## copper germanium selenide (Cu2GeSe3) in Cmc21
GGA-PBEsol results
unit cell volume: 510.7 Å³
number of formula units Z: 4
volume per atom: 21.28 Å³

## hcp aluminum in P63/mmc
EAM (force field) results
unit cell volume: 34.03 Å³
number of atoms in the cell: 2

## FeB-type CuLa
GGA-PBEsol results
unit cell volume: 187.9 Å³
number of atoms in the cell: 8

## Ir2MoZrSi2 in Pmc21
GGA-PBEsol results
unit cell volume (Z = 2): 178.2 Å³

## scandium(III) telluride (Sc2Te3) in R-3c
PET-OMAD-S (machine-learned potential) results
unit cell volume (hexagonal axes, Z = 6): 878.6 Å³

## beryllium (Be) in P42/mnm
PET-OMAD-S (machine-learned potential) results
unit cell volume: 31.78 Å³
number of atoms in the cell: 4

## Al4BP5 in R3m
GFN1-xTB (tight binding) results
unit cell volume (hexagonal axes, 30 atoms): 588.8 Å³

## Bi2TlO4Cl in P4/mmm
r2SCAN+rVV10 results
unit cell volume (Z = 1): 131.9 Å³

## Mo2BiO7F in P-1
r2SCAN+rVV10 results
unit cell volume: 297.4 Å³
number of formula units Z: 2

## L12 trinickel aluminide
r2SCAN+rVV10 results
unit cell volume (Z = 1): 43.48 Å³

## InSc4LaN6 in C2/m
r2SCAN meta-GGA results
unit cell volume (Z = 2): 309.8 Å³
volume per atom: 12.91 Å³

## Zn2SnSiSb4 in I-4
SCAN0 results
unit cell volume (16 atoms): 460.4 Å³

## U5O13 in P2/m
r2SCAN+rVV10 results
unit cell volume (Z = 1): 345.6 Å³

## Ir4Sb4Se3S in R3
PET-OMAD-S (machine-learned potential) results
unit cell volume (hexagonal axes): 696.5 Å³
number of atoms in the cell: 36

## cubic perovskite YAlO3 in Pm-3m
r2SCAN meta-GGA results
unit cell volume: 49.86 Å³
number of atoms in the cell: 5
volume per atom: 9.971 Å³

## Al4As3Sb in Cm
r2SCAN meta-GGA results
unit cell volume: 781.9 Å³
number of formula units Z: 4

## GaMg2Rh3 in P4/mmm
GGA-PBEsol results
unit cell volume: 84.97 Å³
number of atoms in the cell: 6

## SnGeSe4 in P-42c
r2SCAN meta-GGA results
unit cell volume: 354.3 Å³
number of formula units Z: 2

## GaInPAs in Pmn21
GGA-PBEsol results
unit cell volume: 190.8 Å³
number of formula units Z: 2
volume per atom: 23.85 Å³

## Cu2Ca2Ge3 in Cmcm
r2SCAN meta-GGA results
unit cell volume (28 atoms): 528.6 Å³

## Cs2SiP2 in Ibam
LAK results
unit cell volume: 673.4 Å³
number of atoms in the cell: 20
volume per atom: 33.67 Å³

## K2MnVF6 in Fm-3m
GGA-PBE results
unit cell volume: 594.0 Å³
number of formula units Z: 4

## Tl6Br3ClF2 in C2/m
r2SCAN+rVV10 results
unit cell volume (Z = 2): 701.5 Å³
volume per atom: 29.23 Å³

## Pt6Te3Se in R3
r2SCAN meta-GGA results
unit cell volume (hexagonal axes): 620.2 Å³
number of formula units Z: 3

## SnWS4 in P1
vdW-DF-C09 results
unit cell volume (Z = 1): 121.1 Å³

## Hf4S2Se3Te3 in P3m1
rVV10 results
unit cell volume: 324.2 Å³
number of atoms in the cell: 12

## BiPt2Sc2 in P4/mbm
r2SCAN meta-GGA results
unit cell volume (Z = 2): 198.5 Å³

## Sr3HfMn2O9 in P4/mmm
GGA-PBE results
remark: not the ground state
unit cell volume (Z = 1): 186.0 Å³

## La2Ni4ZnGa3 in P-4m2
GGA-PBEsol results
unit cell volume (10 atoms): 168.6 Å³
volume per atom: 16.86 Å³

## BiCa3BrCl2 in P4/mmm
PET-OMAD-S (machine-learned potential) results
unit cell volume: 214.9 Å³
number of formula units Z: 1

## Au2Ti in I4/mmm
MACE-MPA-0 (machine-learned potential) results
unit cell volume (6 atoms): 103.3 Å³
volume per atom: 17.22 Å³

## PtGe3Se2Te2 in C2/m
MACE-MPA-0 (machine-learned potential) results
unit cell volume (Z = 2): 374.5 Å³